First-principles data

C2 Ta3 (P-3m1) by r²SCAN → formation energy -0.69 eV/atom
Rh1 Ru3 Y4 (Pmmm) by r²SCAN → reflectivity at 450 nm 36 %, reflectivity at 550 nm 44 %, reflectivity at 633 nm 49 %, reflectivity at 650 nm 50 %
Pb2 S3 Sn1 (Amm2) by r²SCAN → volume per atom 25.9 A^3/atom
(0001)-oriented Al1 In1 O8 W2 surface (P-3m1), outermost layer a half-occupied layer of In, subsurface O, from the bulk band edges by r2SCAN+U → surface ionization potential (IP) 6.58 eV
Bi1 F6 Ga1 (R-3), +0.5% biaxial strain in the (11-20) plane by DFT-LDA → strain energy Es 0.132 meV per atom, mean in-plane stress σ∥ (positive = tensile) 0.331 GPa
Pd6 Sc1 Y5 (Immm) by r²SCAN → CIELAB lightness 75, a* 6, CIE b* 17, CIE 1976 a,b chroma 18
RhZr2Te4 (C2/m) by r2SCAN+rVV10 → mean imaginary dielectric constant ε₂ due to interband transitions at wavelengths of 800 to 2500 nm 29
(010)-oriented B4 Dy1 Mo1 surface (Pbam), outermost layer B, subsurface B and Dy by r²SCAN → work function 4.31 eV